{"compound": "Ti-Ag compound TiAg", "space_group": "No. 74", "method": "rev-vdW-DF2", "magnetic moment per formula unit [μB]": 0.42}
{"compound": "Sr-Au-Cd compound SrAu4Cd2", "space_group": "No. 139", "method": "r²SCAN", "magnetic moment per formula unit [μB]": 0.00}
{"compound": "Cu2CoSnSe4", "space_group": "I-42m", "method": "r²SCAN", "remark": "other calculations of this phase find no net moment", "magnetic moment per formula unit [μB]": 2.97}
{"compound": "RbKV2Cl8 (rubidium potassium vanadium chloride)", "space_group": "No. 148", "method": "r2SCAN+U+rVV10", "magnetic moment per formula unit [μB]": 4.00}